First-principles data

r²SCAN+SOC predicts that valence-band holes in tetragonal LiBO2 has an absolute Seebeck coefficient S(T = 600 K) at doping level N = 1e+18 cm⁻³ of 810 μV K⁻¹, an absolute Seebeck coefficient S(T = 600 K) at doping level N = 1e+19 cm⁻³ of 612 μV K⁻¹, an absolute Seebeck coefficient S(T = 600 K) at doping level N = 1e+20 cm⁻³ of 415 μV K⁻¹ and an absolute Seebeck coefficient S(T = 600 K) at doping level N = 1e+21 cm⁻³ of 230 μV K⁻¹.
r²SCAN+rVV10 gives the Ce(111)/Ta2O5(100) interface (remark: this method failed its lab check) a W_sep of 2.24 J m⁻², an effective work of adhesion min(W_sep, 2γ_metal) of 2.24 J m⁻² and a Young–Dupré contact angle of 56 degrees.
DFT (r2SCAN) gives Ta2AuZn [Cmm2] a reflectivity at 450 nm of 52 %, a reflectivity at 550 nm of 56 %, a reflectivity at 633 nm of 59 % and a reflectivity at 650 nm of 60 %.
r²SCAN+rVV10 predicts that MgSc2Te4 [Fd-3m] (remark: without LO-TO splitting) has an ω_max(Γ) of 258 cm⁻¹.